Calculated properties

Task: estimate the r2SCAN result for tetragonal Mn2KN2 (#139).
Answer: conventional cell volume 151.4 Å³ and number of formula units Z 2

Task: estimate the r2SCAN result for tetragonal AlAuTa2 (#139).
Answer: conventional cell volume 134.2 Å³, number of atoms in the cell 8 and volume per atom 16.77 Å³

Task: estimate the MACE-MPA-0 (machine-learned potential) result for ZrTiO4 (P-421m).
Answer: conventional cell volume 143.6 Å³, number of atoms in the cell 12 and volume per atom 11.97 Å³

Q: What does r2SCAN give for triclinic TiPb4O10 (#2)?
A: The conventional cell volume (Z = 2) is 397.5 Å³.

Q: What does LDA give for monoclinic AlSeAt (#12)?
A: The conventional cell volume (12 atoms) is 382.1 Å³ and the volume per atom is 31.84 Å³.

Q: What does PBEsol give for tetragonal ZnSnPbSe3 (#107)?
A: The conventional cell volume (12 atoms) is 300.0 Å³.

Task: estimate the r2SCAN+rVV10 result for LiGaSe2 (P41212).
Answer: conventional cell volume 382.2 Å³, number of atoms in the cell 16 and volume per atom 23.89 Å³

Q: What does PBEsol give for orthorhombic AlCoRuMo (#47)?
A: The conventional cell volume is 53.02 Å³ and the number of atoms in the cell is 4.

Q: What does MACE-MPA-0 (machine-learned potential) give for rhombohedral AlGaAsSb (#160)?
A: The conventional cell volume (hexagonal axes) is 316.5 Å³ and the number of atoms in the cell is 12.

Task: estimate the r2SCAN result for rhombohedral K2CeB2O6 (#166).
Answer: conventional cell volume (hexagonal axes) 464.6 Å³ and number of formula units Z 3

Task: estimate the optB86b-vdW result for tetragonal SnInCu (#131).
Answer: conventional cell volume 130.3 Å³ and number of atoms in the cell 6

Q: What does HSE06 give for trigonal Zn2Cd3MgTe6 (#156)?
A: The conventional cell volume is 394.9 Å³, the number of atoms in the cell is 12 and the volume per atom is 32.91 Å³.

Task: estimate the r2SCAN+rVV10 result for trigonal Er3As2Te (#164).
Answer: conventional cell volume (6 atoms) 149.1 Å³

Task: estimate the WC result for SrO (P63/mmc).
Answer: conventional cell volume (4 atoms) 65.96 Å³ and volume per atom 16.49 Å³

Task: estimate the PET-OMat-S (machine-learned potential) result for tetragonal CuCo3 (#139).
Answer: conventional cell volume (Z = 2) 88.79 Å³

Q: What does r2SCAN give for rhombohedral AlInO3 (#160)?
A: The conventional cell volume (hexagonal axes, 15 atoms) is 163.4 Å³ and the volume per atom is 10.89 Å³.

Q: What does PET-OMAD-S (machine-learned potential) give for tetragonal Cs2GeSnCl6 (#123)?
A: The conventional cell volume is 309.1 Å³, the number of atoms in the cell is 10 and the volume per atom is 30.91 Å³.

Q: What does PBEsol give for trigonal AuKO2 (#164)?
A: The conventional cell volume (Z = 1) is 61.05 Å³.

Q: What does r2SCAN+rVV10 give for cubic SbZn3 (#221)?
A: The conventional cell volume (4 atoms) is 72.15 Å³.

Task: estimate the r2SCAN result for rhombohedral Mn2TeSe (#160).
Answer: conventional cell volume (hexagonal axes) 335.3 Å³ and number of formula units Z 3

Task: estimate the PBE result for Al7As3PSb3 (P1).
Answer: conventional cell volume 359.7 Å³, number of atoms in the cell 14 and volume per atom 25.70 Å³

Task: estimate the r2SCAN result for tetragonal TiZnAg2Se4 (#121).
Answer: conventional cell volume 401.0 Å³ and number of formula units Z 2

Task: estimate the r2SCAN+rVV10 result for triclinic Hf2PaNa3Te6 (#2).
Answer: conventional cell volume 343.4 Å³ and number of formula units Z 1

Task: estimate the r2SCAN+rVV10 result for hexagonal Mn12Th2P7 (#174).
Answer: conventional cell volume 302.6 Å³, number of formula units Z 1 and volume per atom 14.41 Å³